Computed values

Ag$_2$SnTeS$_2$ (Imm2, No. 44)
functional: r2SCAN+rVV10
volume of the conventional unit cell: 320.9 Å³
number of formula units Z: 2
volume per atom: 26.74 Å³

HfCuSiP (P4/nmm, No. 129)
functional: DFT (r2SCAN)
cell volume V: 119.1 Å³
number of atoms in the cell: 8
volume per atom: 14.89 Å³

Cs$_4$RbAuO$_2$Te (P4/mmm, No. 123)
functional: SevenNet-0 (machine-learned potential)
conventional cell volume (Z = 1): 355.6 Å³
volume per atom: 39.51 Å³

Co$_{10}$NiPd (P3m1, No. 156)
functional: DFT-PBE
volume of the conventional unit cell (12 atoms): 135.7 Å³

ThCu$_2$P$_2$ (P$\bar{3}$m1, No. 164)
functional: r2SCAN+rVV10
unit-cell volume: 89.35 Å³
number of atoms in the cell: 5
volume per atom: 17.87 Å³

Ba3CoPu2O9 (P-3m1)
functional: r2SCAN+U
conventional cell volume: 229.2 Å³
number of atoms in the cell: 15
volume per atom: 15.28 Å³

SrNi$_2$In$_3$ (P6/mmm, No. 191)
functional: WC
cell volume: 123.7 Å³
number of formula units Z: 1

HgSe$_2$ (Fm$\bar{3}$m, No. 225)
functional: SevenNet-l3i5 (machine-learned potential)
conventional cell volume (Z = 4): 301.4 Å³

CsLu$_7$Se$_{11}$ (Cmce, No. 64)
functional: vdW-DF3-opt2
unit cell volume (152 atoms): 4248 Å³
volume per atom: 27.95 Å³

NaMgF3 (Pnma)
functional: r2SCAN+D3
conventional cell volume (Z = 4): 219.0 Å³
volume per atom: 10.95 Å³

Hf8Ti20Nb4CuC20S16 (P3m1)
functional: DFT (r2SCAN)
unit-cell volume (Z = 1): 928.7 Å³

Sc$_2$PdSb$_3$ (P$\bar{4}$m2, No. 115)
functional: SevenNet-l3i5 (machine-learned potential)
remark: doubtful: it relaxed to a cell whose proportions differ from the given one's by over 8%
cell volume: 135.1 Å³
number of formula units Z: 1

V$_4$Mo$_3$ (R$\bar{3}$m, No. 166)
functional: DFT (r2SCAN)
unit-cell volume (hexagonal axes, Z = 3): 297.2 Å³

Na$_2$Cd$_4$S$_5$ (R3m, No. 160)
functional: r2SCANh
conventional cell volume (hexagonal axes): 795.3 Å³
number of formula units Z: 3
volume per atom: 24.10 Å³

BaPbLaPO$_6$ (F$\bar{4}$3m, No. 216)
functional: CHGNet 0.3.0 (machine-learned potential)
unit-cell volume: 561.6 Å³
number of atoms in the cell: 40

LuAl (Pm$\bar{3}$m, No. 221)
functional: SCAN+rVV10
conventional cell volume: 41.27 Å³
number of formula units Z: 1

Lu$_3$InGaN$_5$ (Imm2, No. 44)
functional: hybrid DFT (HSE06)
unit cell volume: 249.9 Å³
number of atoms in the cell: 20

rock-salt CaSe (Fm-3m)
functional: optB86b-vdW
unit cell volume (8 atoms): 205.3 Å³
volume per atom: 25.66 Å³

W$_2$Si (Fddd, No. 70)
functional: r2SCAN-L
cell volume V: 696.5 Å³
number of formula units Z: 16
volume per atom: 14.51 Å³

KAuBr2 (P63/mmc)
functional: hybrid DFT (HSE06)
cell volume (8 atoms): 368.4 Å³

BN (P6$_3$/mmc, No. 194)
functional: HSE06+D3
volume of the conventional unit cell (Z = 2): 38.00 Å³
volume per atom: 9.500 Å³

Sc$_4$Cu$_3$AgO$_8$ (R$\bar{3}$m, No. 166)
functional: DFT (r2SCAN)
unit cell volume (hexagonal axes, 48 atoms): 628.6 Å³

GaIn$_3$P$_2$Sb$_2$ (Pm, No. 6)
functional: rev-vdW-DF2
unit cell volume: 231.3 Å³
number of atoms in the cell: 8
volume per atom: 28.92 Å³

MgZrO$_3$ (C2/m, No. 12)
functional: DFT-PBE
unit cell volume (20 atoms): 264.2 Å³
volume per atom: 13.21 Å³